## 3R-CuRhO<sub>2</sub>, (0001) plane strained biaxially by +1.6%, remaining dimensions unchanged
MACE-MPA-0+D3(BJ) (machine-learned potential) results
E(ε) − E(0): 4.459 meV per atom
mean in-plane normal stress in the tension-positive convention: 3.717 GPa

## cubic BAs, +2.4% [111] uniaxial strain
DFT-PBEsol results
E(ε) − E(0): 7.727 meV per atom
uniaxial stress σ (positive in tension): 7.508 GPa

## cubic Li<sub>3</sub>Sb, +1% strain along [111], no Poisson relaxation
DFT-PBEsol results
E(ε) − E(0): 0.456 meV per atom
uniaxial stress σ (positive in tension): 0.973 GPa

## W3MoS8 (Imm2), -4.5% uniaxial strain along [100]
GFN1-xTB (tight binding) results
E(ε) − E(0): 22.74 meV per atom
uniaxial stress σ (positive in tension): -10.04 GPa

## Na2PtH4 (I4/mmm), +2% biaxial strain in the (001) plane, other dimensions held
PET-OMAD-S (machine-learned potential) results
E(ε) − E(0): 1.995 meV per atom
mean in-plane normal stress in the tension-positive convention: 1.195 GPa

## wurtzite AlN (P63mc), +2% biaxial strain in the (0001) plane, other dimensions held
PET-MAD-S 1.6+D3(BJ) (machine-learned potential) results
E(ε) − E(0): 12.40 meV per atom
mean in-plane normal stress in the tension-positive convention: 9.215 GPa

## antiperovskite Ca<sub>3</sub>NSb, +1.2% [001] uniaxial strain
DFT-PBE results
E(ε) − E(0): 1.131 meV per atom
uniaxial stress σ (positive in tension): 1.313 GPa

## hcp Y (No. 194), -0.75% equibiaxial strain in (11-20)
MEAM (force field) results
E(ε) − E(0): 0.977 meV per atom
mean in-plane normal stress in the tension-positive convention: -0.631 GPa

## orthorhombic Si<sub>2</sub>GeO<sub>6</sub> (No. 21), +0.75% equibiaxial strain in (001)
SevenNet-l3i5 (machine-learned potential) results
E(ε) − E(0): 0.603 meV per atom
mean in-plane normal stress in the tension-positive convention: 0.865 GPa

## cubic ZnO (No. 216), (001) plane strained biaxially by +2.25%, remaining dimensions unchanged
RPBE results
E(ε) − E(0): 9.171 meV per atom
mean in-plane normal stress in the tension-positive convention: 5.051 GPa

## B1 BaSe, -1% [110] uniaxial strain
PET-MAD-S 1.6 (machine-learned potential) results
E(ε) − E(0): 0.586 meV per atom
uniaxial stress σ (positive in tension): -0.529 GPa

## willemite-II Si<sub>3</sub>N<sub>4</sub>, +1.5% strain along [111], no Poisson relaxation
PET-OMat-S+D3(BJ) (machine-learned potential) results
E(ε) − E(0): 3.648 meV per atom
uniaxial stress σ (positive in tension): 8.003 GPa

## macedonite (PbTiO<sub>3</sub>), (001) plane strained biaxially by +2.4%, remaining dimensions unchanged
SevenNet-0 (machine-learned potential) results
remark: doubtful: it relaxed to a cell whose proportions differ from the given one's by over 8%
E(ε) − E(0): 11.22 meV per atom
mean in-plane normal stress in the tension-positive convention: 5.007 GPa

## rock-salt PbSe, (001) plane strained biaxially by -2.4%, remaining dimensions unchanged
PBEsol+SOC results
E(ε) − E(0): 17.08 meV per atom
mean in-plane normal stress in the tension-positive convention: -4.302 GPa

## δ-HAlO<sub>2</sub> (No. 31), +1.5% equibiaxial strain in (001)
r2SCAN+rVV10 results
E(ε) − E(0): 3.876 meV per atom
mean in-plane normal stress in the tension-positive convention: 6.318 GPa

## zinc-blende GaP (F-43m), +1% biaxial strain in the (001) plane
GFN1-xTB (tight binding) results
E(ε) − E(0): 1.467 meV per atom
mean in-plane normal stress in the tension-positive convention: 1.058 GPa

## cubic KTaO<sub>3</sub>, (001) plane strained biaxially by -3.6%, remaining dimensions unchanged
DFT-PBE results
E(ε) − E(0): 60.08 meV per atom
mean in-plane normal stress in the tension-positive convention: -22.61 GPa

## rhombohedral InGaN<sub>2</sub> (No. 166), -2% equibiaxial strain in (0001)
PBE+D3 results
E(ε) − E(0): 12.99 meV per atom
mean in-plane normal stress in the tension-positive convention: -9.472 GPa

## rhombohedral SnGeSSe (No. 160), (0001) plane strained biaxially by +3%, remaining dimensions unchanged
DFT-PBEsol results
E(ε) − E(0): 15.03 meV per atom
mean in-plane normal stress in the tension-positive convention: 3.438 GPa

## cubic BN (No. 216), -3% [110] uniaxial strain
DFT-PBEsol results
E(ε) − E(0): 15.99 meV per atom
uniaxial stress σ (positive in tension): -29.68 GPa

## orthorhombic HfZrNb<sub>2</sub>O<sub>8</sub> (No. 25), -1% equibiaxial strain in (001)
DFT-PBEsol results
E(ε) − E(0): 3.908 meV per atom
mean in-plane normal stress in the tension-positive convention: -5.681 GPa

## trigonal Cd<sub>3</sub>HgZn<sub>2</sub>Se<sub>6</sub> (No. 156), (0001) plane strained biaxially by +1.5%, remaining dimensions unchanged
DFT-PBE results
E(ε) − E(0): 3.625 meV per atom
mean in-plane normal stress in the tension-positive convention: 1.474 GPa

## Au (Fm-3m), -1.5% biaxial strain in the (110) plane
EAM (force field) results
E(ε) − E(0): 4.028 meV per atom
mean in-plane normal stress in the tension-positive convention: -2.506 GPa

## rhombohedral GaBAs<sub>2</sub> (No. 160), -0.75% equibiaxial strain in (0001)
MACE-MPA-0+D3(BJ) (machine-learned potential) results
E(ε) − E(0): 0.863 meV per atom
mean in-plane normal stress in the tension-positive convention: -1.016 GPa